Simulation summary

We ran r2SCAN+rVV10 on Ca4SbBr5 (#10) and found that its cell volume V is 319.6 Å³, its number of formula units Z is 1 and its volume per atom is 31.96 Å³.

When CaPd2PAs (#107) is calculated with DFT-r2SCAN, the cell volume V is 177.6 Å³ and the number of atoms in the cell is 10.

When Ba2As (#139) is calculated with r2SCAN+rVV10, the cell volume V (Z = 4) is 444.1 Å³ and the volume per atom is 37.01 Å³.

We ran DFT-r2SCAN on Ba3NBi (Pm-3m) and found that its cell volume V (5 atoms) is 170.3 Å³.

We ran DFT-r2SCAN on Sr3PdAg3 (C2/m) and found that its cell volume V is 805.8 Å³ and its number of atoms in the cell is 28.

When AlCu (#187) is calculated with PET-OMat-S (machine-learned potential), the cell volume V (Z = 1) is 27.07 Å³.

When Ta3Cr2Rh (#123) is calculated with DFT-PBEsol, the cell volume V (6 atoms) is 88.65 Å³ and the volume per atom is 14.78 Å³.

When alpha-germanium monoselenide is calculated with rev-vdW-DF2, the cell volume V is 187.6 Å³, the number of formula units Z is 4 and the volume per atom is 23.45 Å³.

When MgSnCoF6 (#149) is calculated with CHGNet 0.3.0 (machine-learned potential), the cell volume V is 128.4 Å³ and the number of formula units Z is 1.

When K2SnAs2O6 (#164) is calculated with DFT-r2SCAN, the cell volume V is 172.3 Å³ and the number of atoms in the cell is 11.

We ran r2SCAN+rVV10 on NiMn2P3O9F3 (#186) and found that its cell volume V (36 atoms) is 417.6 Å³.

We ran PET-OMAD-S (machine-learned potential) on CsNaY2Se4 (#187) and found that its cell volume V is 225.1 Å³ and its number of formula units Z is 1.

When RhTeBr (#59) is calculated with r2SCAN+rVV10, the cell volume V is 151.3 Å³ and the number of formula units Z is 2.

We ran PET-MAD-S 1.6 (machine-learned potential) on Sn4C3Ge (#156) and found that its cell volume V is 148.6 Å³ and its number of formula units Z is 1.

When Tl2U2O7 (C2/m) is calculated with DFT-r2SCAN, the cell volume V is 400.4 Å³, the number of formula units Z is 2 and the volume per atom is 18.20 Å³.

We ran HSE06+D3(BJ) on ScHBr2 (#194) and found that its cell volume V is 147.2 Å³ and its number of formula units Z is 2.

We ran r2SCAN+rVV10 on CsBa3PbBi (Pmc21) and found that its cell volume V is 552.7 Å³ and its number of formula units Z is 2.

When MoReTe4 (#187) is calculated with PBE+D3(BJ), the cell volume V is 145.3 Å³ and the number of atoms in the cell is 6.

We ran r2SCAN+rVV10 on rock salt zirconium mononitride and found that its cell volume V (Z = 4) is 96.06 Å³.

We ran PET-OMat-S (machine-learned potential) on SiGe (P63mc) and found that its cell volume V is 175.6 Å³, its number of formula units Z is 4 and its volume per atom is 21.96 Å³.

When SrZn2N2 (#141) is calculated with r2SCANh, the cell volume V (20 atoms) is 324.2 Å³.

We ran r2SCAN+U on Li2VIO7 (P-1) and found that its cell volume V is 237.4 Å³ and its number of formula units Z is 2.

We ran r2SCAN+rVV10 on Tl4PaS4 (#12) and found that its cell volume V (Z = 2) is 505.4 Å³.

We ran SCAN on SrMg2N2 (#164) and found that its cell volume V is 71.00 Å³, its number of atoms in the cell is 5 and its volume per atom is 14.20 Å³.

We ran MS-PBEl on Y2Ir2In (#71) and found that its cell volume V (Z = 2) is 215.0 Å³.

We ran DFT-PBEsol on potassium tribromide (#2) and found that its cell volume V (Z = 2) is 300.3 Å³.

We ran DFT-HSE06 on CdInBiTe (#160) and found that its cell volume V (hexagonal axes) is 443.9 Å³ and its number of formula units Z is 3.

We ran PET-OMat-S (machine-learned potential) on CoRu2PtNi3 (#44) and found that its cell volume V (14 atoms) is 173.8 Å³ and its volume per atom is 12.41 Å³.

We ran DFT-PBEsol on BaAu2O2 (#141) and found that its cell volume V (Z = 4) is 372.3 Å³ and its volume per atom is 18.62 Å³.

We ran MACE-MPA-0 (machine-learned potential) on B2 AuZn (Pm-3m) and found that its cell volume V is 32.31 Å³ and its number of formula units Z is 1.

We ran DFT-PBE on Sc3SnC (#221) and found that its cell volume V (Z = 1) is 93.25 Å³.

When Sc2WO6 (#60) is calculated with r2SCANh, the cell volume V (Z = 4) is 412.6 Å³.